Simulation summary

compound, space group, functional, wavelength of the reflectance dip [nm], dip reflectance [%]
YHfRu2, Fm-3m, r2SCAN, 440, 38
tetragonal URu2Zn, P4/mmm, r2SCAN, 460, 51
orthorhombic CsBa2SnS4, Cmcm, r2SCAN+rVV10, 650, 11
tetragonal MnNi3Zn2, P4/mmm, r2SCAN, 400, 40
tetragonal Sc4Rh3Ir, I4/mmm, r2SCAN, 430, 28
orthorhombic La2IrCu, Amm2, r2SCAN, 420, 50
rhombohedral Sr3Au2Al7, R-3m, r2SCAN, 410, 53
NbPt8, I4/mmm, r2SCAN, 600, 63
tetragonal YPd2Ag, P4/mmm, r2SCAN, 500, 48
monoclinic CuSbTe3, P2_1/m, r2SCAN+rVV10, 730, 51
MgAuP, P3m1, r2SCAN, 730, 25
orthorhombic Sc5Rh4Si6, Immm, r2SCAN, 630, 42